DFT results

Ca3O12Sc2Si3 in Ia-3d by DFT-r2SCAN → vibrational free energy (50 K) 82 meV/atom, vibrational free energy (100 K) 82 meV/atom, vibrational free energy (200 K) 76 meV/atom, vibrational free energy (298 K) 64 meV/atom, vibrational free energy (600 K) -6 meV/atom, vibrational free energy (1000 K) -153 meV/atom
BiInSe3 in R3m by r2SCAN+rVV10 → vibrational free energy (50 K) 19 meV/atom, vibrational free energy (100 K) 12 meV/atom, vibrational free energy (200 K) -16 meV/atom, vibrational free energy (298 K) -56 meV/atom, vibrational free energy (600 K) -223 meV/atom, vibrational free energy (1000 K) -504 meV/atom
MnN3Sr3 in P63/m by DFT-r2SCAN → vibrational free energy (50 K) 46 meV/atom, vibrational free energy (100 K) 44 meV/atom, vibrational free energy (200 K) 29 meV/atom, vibrational free energy (298 K) 5 meV/atom, vibrational free energy (600 K) -109 meV/atom, vibrational free energy (1000 K) -317 meV/atom
Hf2Ni2InBi in I-42d by DFT-r2SCAN → vibrational free energy (50 K) 28 meV/atom, vibrational free energy (100 K) 23 meV/atom, vibrational free energy (200 K) 3 meV/atom, vibrational free energy (298 K) -29 meV/atom, vibrational free energy (600 K) -169 meV/atom, vibrational free energy (1000 K) -415 meV/atom
NiGeSbO6 in P-31c by r2SCAN+U → vibrational free energy (50 K) 71 meV/atom, vibrational free energy (100 K) 70 meV/atom, vibrational free energy (200 K) 63 meV/atom, vibrational free energy (298 K) 49 meV/atom, vibrational free energy (600 K) -30 meV/atom, vibrational free energy (1000 K) -189 meV/atom
Ba2HfS2Se2 in I4/mmm by r2SCAN+rVV10 → vibrational free energy (50 K) 24 meV/atom, vibrational free energy (100 K) 18 meV/atom, vibrational free energy (200 K) -7 meV/atom, vibrational free energy (298 K) -44 meV/atom, vibrational free energy (600 K) -201 meV/atom, vibrational free energy (1000 K) -468 meV/atom
Ag2S2Se2SnSr in C2 by r2SCAN+rVV10 → vibrational free energy (50 K) 24 meV/atom, vibrational free energy (100 K) 17 meV/atom, vibrational free energy (200 K) -11 meV/atom, vibrational free energy (298 K) -49 meV/atom, vibrational free energy (600 K) -210 meV/atom, vibrational free energy (1000 K) -484 meV/atom
Rb2GeS3 in C2/m by r2SCAN+rVV10 → vibrational free energy (50 K) 29 meV/atom, vibrational free energy (100 K) 23 meV/atom, vibrational free energy (200 K) -1 meV/atom, vibrational free energy (298 K) -37 meV/atom, vibrational free energy (600 K) -187 meV/atom, vibrational free energy (1000 K) -445 meV/atom